N5Nb2SrTi (space group #11) / r2SCAN / conventional cell volume (Z = 8): 953.3 Å³
LaPo2Y (space group #123) / HISS / conventional cell volume (Z = 1): 135.8 Å³ / volume per atom: 33.96 Å³
Au3S3Sc3SeTe2 (space group #8) / PBEsol / conventional cell volume: 547.6 Å³ / number of atoms in the cell: 24
AlCTaZr (space group #164) / r2SCAN / conventional cell volume (8 atoms): 125.9 Å³
BaMgSe2 (space group #59) / HSE06 / conventional cell volume: 230.5 Å³ / number of formula units Z: 2 / volume per atom: 28.82 Å³
LiSe4Ti2 (space group #227) / GFN1-xTB (tight binding) / conventional cell volume: 1114 Å³ / number of atoms in the cell: 56
AlB2-type titanium diboride / vdW-DF-cx / conventional cell volume (Z = 1): 25.44 Å³
MgS2Se2Zn3 (space group #6) / LDA / conventional cell volume: 168.8 Å³ / number of atoms in the cell: 8